{"compound": "trigonal Sc3NiPt2", "space_group": "P-3m1, no. 164", "method": "r²SCAN", "remark": "metallic, and in good metals electrons carry most of the heat", "bulk/shear modulus ratio": 3.15, "longitudinal speed of sound [km s⁻¹]": 4.56, "transverse elastic wave velocity vt [km s⁻¹]": 2.16, "mean sound velocity vm [km s⁻¹]": 2.43, "Debye temperature TD [K]": 281, "theoretical minimum κL [W/m·K]": 0.74}
{"compound": "Ba3ZrIr2O9", "space_group": "P63/mmc", "system": "at 600 K", "method": "r²SCAN", "a-axis κph within one 100 nm crystallite [W/m·K]": 2.0, "lattice thermal conductivity κL of an individual 100 nm crystallite along the b axis [W/m·K]": 2.0, "phonon thermal conductivity in the c direction inside one 100 nm grain [W/m·K]": 2.2}
{"compound": "tetragonal NaSrBi2Se4", "space_group": "I-4m2, no. 119", "method": "r2SCAN+rVV10", "ρ [g/cc]": 6.29, "energy relative to the most stable decomposition products [meV per atom]": 68, "cohesive energy (E_coh) [eV per atom]": 3.41, "density of states at the Fermi level [per eV per atom]": 0.23}
{"compound": "Cs2TlInI4", "space_group": "P2/m", "method": "PBEsol", "lowest ω_opt(Γ) (< 0 if imaginary) [cm⁻¹]": 13.18, "relative permittivity εr (electronic contribution, averaged over directions)": 4.177, "polarization-averaged long-wavelength refractive index": 2.044}
{"compound": "trigonal Cs3NaCr2O8", "space_group": "P-3m1, no. 164", "method": "r²SCAN", "computed min. direct gap [eV]": 3.33}
{"compound": "monoclinic K2AgLaCl6", "space_group": "P21/c, no. 14", "method": "r2SCAN+rVV10", "mh* (⊥ ab plane) [m_0]": 1.9, "mh* (∥ b) [m_0]": 5.0, "hole effective mass along the a axis [m_0]": 5.8}
{"compound": "In0.2Ge0.06Sb0.21Se0.53 glass", "method": "r2SCAN with HSE06's shift", "remark": "a learned potential made the glass", "RI at 1550 nm": 3.437}
{"compound": "Mg2IrZn6", "space_group": "P42/mnm", "method": "r²SCAN", "400–700 nm absorption cross section per volume of a sphere in water in the small-particle limit [μm²/μm³]": 14, "700–1350 nm absorption cross section per volume of a sphere in water in the small-particle limit [μm²/μm³]": 3.3}
{"compound": "orthorhombic VPt2", "space_group": "Cmcm, no. 63", "method": "PBEsol", "electrical resistivity at 300 K [μΩ-cm]": 35.4}
{"compound": "Sr3TiAl2O9", "space_group": "P-3m1", "system": "+1% biaxial strain in the (0001) plane, other dimensions held", "method": "r²SCAN", "lowest ω_opt(Γ) (< 0 if imaginary) [cm⁻¹]": 127.4}
{"compound": "Cd3Hg2S4Te", "space_group": "Imm2", "system": "-1.5% biaxial strain in the (100) plane", "method": "HSE06", "computed Eg^dir [eV]": 0.791}
{"compound": "amorphous Hf74Ta18Ge8 oxide", "method": "r2SCAN+rVV10", "remark": "a learned potential made the glass", "harmonic specific heat at 500 K [J g⁻¹ K⁻¹]": 0.335, "harmonic specific heat at 600 K [J g⁻¹ K⁻¹]": 0.346}
{"compound": "monoclinic ordered Mg0.25Zn0.75Se", "space_group": "Cm, no. 8", "method": "PBEsol", "bulk elastic modulus [GPa]": 59}
{"compound": "RbZn2BO3Cl2", "space_group": "R32", "method": "HSE06+BSE", "Eb (lowest direct exciton) [eV]": 1.087, "photon energy of the first optically allowed exciton resonance [eV]": 4.907, "BSE refractive index at 589 nm": 1.674}
{"compound": "orthorhombic NiCN2", "space_group": "Cmcm, no. 63", "method": "HSE12s", "computed VBM–CBM gap [eV]": 3.98}
{"compound": "orthorhombic Ca2PdF6", "space_group": "Cmce, no. 64", "method": "r2SCAN+SOC", "remark": "The undoped crystal's own electrons and holes change the coefficient by 10 μV/K or more up to 10¹⁸ per cm³ at 900 K, and the second set's often at heavier doping and lower temperature too. Those values hang on the gap, and on giving electrons and holes the same relaxation time. r2SCAN usually makes a gap too narrow. HSE06 gives these bands a gap of 3.76 eV; The holes are so heavy that they may hop rather than move in bands, which the calculation assumes", "intrinsic charge-carrier density (ni, 900 K) [cm⁻³]": 1.1e+17}